{"formula": "Zr2Te", "sg": "Pnma, No. 62", "xc": "r²SCAN", "density ρ [g/cm³]": 7.45, "energy relative to competing phases [meV/atom]": 1, "E_coh [eV/atom]": 5.29, "total DOS at the Fermi energy [per eV per atom]": 0.63}
{"formula": "Tl3HSe2O8", "sg": "C2/m", "xc": "r²SCAN", "modulus of rigidity [GPa]": 9, "Young's modulus of elasticity [GPa]": 25}
{"formula": "Cs2RbIrH6", "sg": "Fm-3m, No. 225", "xc": "PET-OMAD-S+D3(BJ) (machine-learned potential)", "K0 [GPa]": 28}
{"formula": "BaSb", "sg": "P-62m, No. 189", "xc": "r²SCAN+rVV10", "Ba c-axis RMS displacement at 298 K [Å]": 0.119, "rms displacement of Ba perpendicular to c at 298 K [Å]": 0.115, "Sb c-axis RMS displacement at 298 K [Å]": 0.113, "rms displacement of Sb perpendicular to c at 298 K [Å]": 0.122}
{"formula": "C7H3AgN2O6", "sg": "P21/c, No. 14", "case": "(011) face, terminated by O (out of CO2) over O (out of C3O2), N, O, CH, H, CON, C, H, C3O (out of C3O2), CO (out of CO2) and CNH", "xc": "r²SCAN+rVV10", "energy of occupied surface states above the valence band maximum [eV]": 0.14, "mean of the two principal surface stresses (tension positive) [N/m]": 0.3}
{"formula": "C15H16O5", "sg": "P-1, No. 2", "xc": "r²SCAN+rVV10", "formation energy per atom [eV/atom]": -0.33}
{"formula": "PtCo5Ni4", "sg": "P3m1", "xc": "SevenNet-0 (machine-learned potential)", "formation energy per atom [eV/atom]": 0.08}
{"formula": "LaPdSn3", "sg": "Cmmm", "xc": "r²SCAN", "imaginary part of the interband dielectric function at 3 eV": 15, "imaginary part of the interband dielectric function at 5 eV": 7.8}
{"formula": "In3GaBSb5", "sg": "R3m, No. 160", "case": "ε_[0001] = -1%, uniaxial", "xc": "PBEsol", "D(E) averaged from about 0.2 eV below to about 0.2 eV above EF [states/eV per atom]": 0.091, "strain-induced change in total energy [meV/atom]": 0.870, "σ (uniaxial, tension positive) [GPa]": -0.893}
{"formula": "rhombohedral Fe-Cl boracite", "xc": "r²SCAN+U", "main component Vzz of the EFG tensor at Fe [×10²¹ V/m²]": 16.7, "electric field gradient asymmetry η at the iron nucleus": 0.62, "main component Vzz of the EFG tensor at Cl [×10²¹ V/m²]": -1.40, "electric field gradient asymmetry η at the chlorine nucleus": 0.00, "modulus of the chlorine nuclear quadrupole coupling e²Qq/h [MHz]": 2.76, "max. NQR freq. (Cl) [MHz]": 1.38}
{"formula": "Pn-3m SiC2N4(100) on P-4m2 InGaSb2(100) [zincblende (110)]", "xc": "r²SCAN+rVV10", "shortest interatomic distance across the interface [Å]": 1.89}
{"formula": "RbTmO2 (10-14) with a Ru2B3 (10-10) overlayer, coincidence cell 2", "xc": "r²SCAN+rVV10", "shortest interatomic distance across the interface [Å]": 1.34, "potential step due to the interface dipole [eV]": 3.26}